Ti2SiO6 (space group P-1) was studied in r²SCAN, where its volume equals 11.4 Å³/atom.

The H_i defect in monoclinic AgAuSe3Te (space group P2_1/m, #11) (in the growth that favours it most) was studied in r2SCAN+rVV10 with HSE06 band edges, where its formation energy with Fermi level in mid gap equals 1.28 eV.

monoclinic GeN2OSi (space group P2_1, #4) was studied in r²SCAN (remark: signs depend on the cell's orientation), where its second-harmonic coefficient (d22) equals 2.66 pm/V, its second-harmonic coefficient (d16) equals -1.84 pm/V, its second-harmonic coefficient (d23) equals -1.06 pm/V and its second-harmonic coefficient (d14) equals -0.14 pm/V.

Cu4MgNb2Te8 (space group C222) (temperature: 600, bands: hse06, carriers: holes, doping: 19) was studied in r2SCAN's bands fitted to HSE06's (with spin-orbit coupling), where its band gap of the bands used, in HSE06 with spin-orbit coupling equals 1.35 eV.

orthorhombic Fr2Rh3Se4 (space group Fmmm, #69) was studied in HSE06, where its calculated band gap equals 1.55 eV.

tetragonal CuNi3Zn2 (space group P4/mmm, #123) was studied in r²SCAN, where its plasma frequency equals 4.93 eV, its rms Fermi velocity equals 5.15 ×10⁵ m/s, its resistivity times mean free path equals 11.9 ×10⁻¹⁶ Ω m², its lowest plasma frequency equals 4.65 eV, its highest plasma frequency equals 5.06 eV and its resistivity times mean free path along best axis equals 10.5 ×10⁻¹⁶ Ω m².

Within r²SCAN, orthorhombic Ga2InPd3Rh3Zn3 (space group Cmm2, #35) (at 2 GPa) is found to have a density of states within about 0.4 eV of the Fermi level of 0.325 states/eV per atom.

monoclinic RbMnF4·H2O (space group C2/c, #15) was studied in r2SCAN+U and HSE06, where its strongest infrared line equals 3586 cm-1, its strongest infrared line's intensity equals 1206 km/mol, its total infrared intensity equals 4078 km/mol and its highest polar longitudinal frequency equals 3621 cm-1.

BaSr2Mg (space group Fm-3m) was studied in PBEsol (remark: doubtful), where its density of states within about 0.2 eV of the Fermi level equals 0.967 states/eV per atom and its mean Fermi velocity equals 3.078 10⁵ m/s.

trigonal MoNaO8S2 (space group P-3, #147) was studied in HSE06, where its sizes of the largest moments within atomic spheres (Mo) equals 1.78 μB.

Within HSE06, MgHg2Zn5Se8 (space group P3m1) (on the lattice of MgHg2Zn5S8) is found to have a calculated band gap of 1.43 eV.

rhombohedral Ag3MnS8Sc3 (space group R-3m, #166) was studied in r2SCAN shifted to the HSE06 gap, where its refractive index at 589 nm (across c) equals 3.30 and its refractive index at 589 nm (along c) equals 3.18.

trigonal AlO8P2Sr (space group P-3m1, #164) was studied in r²SCAN, where its nearest neighbours (P–O) equals 1.53 Å, its nearest neighbours (Al–O) equals 1.86 Å and its nearest neighbours (Sr–O) equals 2.69 Å.

Within r2SCAN+rVV10, amorphous Ge39Te32Se29 (remark: a learned potential made the glass) is found to have a density of 4.92 g/cm³.

triclinic GeMnO (space group P1, #1) was studied in r²SCAN, where its bulk modulus equals 65 GPa.

The (100) face of tetragonal In5LaZn (space group P4/mmm, #123) (terminated by a half-occupied layer of In, with LaZnIn2 beneath) was studied in r²SCAN, where its surface energy equals 0.63 J/m2.

Within r²SCAN, HfMoSn (space group I4mm) is found to have a permittivity at 633 nm (ε1) of 17 and a permittivity at 633 nm (ε2) of 28.

Within HSE06, orthorhombic CuS3V (space group Pnma, #62) is found to have a calculated least direct gap of 0.83 eV.

Within r2SCAN+rVV10, C17H11NO (space group P-1) is found to have an elastic constant (C44) of 9.1 GPa, an elastic constant (C55) of 3.3 GPa, an elastic constant (C66) of 7.4 GPa, an elastic constant (C14) of -1.9 GPa, an elastic constant (C15) of 0.4 GPa and an elastic constant (C16) of -0.1 GPa.

rhombohedral CaCN2 (calcium carbodiimide) (space group R-3m, #166) (at 300 K) was studied in r²SCAN, where its lattice thermal conductivity within one 100 nm grain (a) equals 12 W/(m K), its lattice thermal conductivity within one 100 nm grain (b) equals 12 W/(m K) and its lattice thermal conductivity within one 100 nm grain (c) equals 11 W/(m K).

rhombohedral CdSeTeZn (space group R3m, #160) (at 300 K) was studied in r2SCAN+rVV10, where its lattice thermal conductivity equals 6.7 W/(m K), its isotopically pure lattice thermal conductivity equals 6.9 W/(m K), its lattice thermal conductivity in 100 nm grains equals 3.4 W/(m K), its lattice thermal diffusivity equals 4.8 mm²/s, its isochoric heat capacity equals 1.41 MJ/(m³ K) and its heat capacity weighted anharmonic linewidth percent of frequency equals 1.9.

rhombohedral Ca2Cu3Rh (space group R-3m, #166) was studied in the RPA on the bulk modulus (on r2SCAN's orbitals), where its bulk modulus by the RPA equals 83 GPa.

SrCaAg2As2 (space group P-3m1) was studied in r²SCAN, where its mean phonon frequency (Sr) equals 104 cm-1, its mean phonon frequency (Ca) equals 149 cm-1, its mean phonon frequency (Ag) equals 95 cm-1 and its mean phonon frequency (As) equals 136 cm-1.

Within r²SCAN, monoclinic FO4TeY (space group C2/m, #12) is found to have an energy above hull of 126 meV/atom, a cohesive energy of 4.94 eV/atom, a density of 4.42 g/cm³ and a formation energy with spin-orbit coupling of -2.270 eV/atom.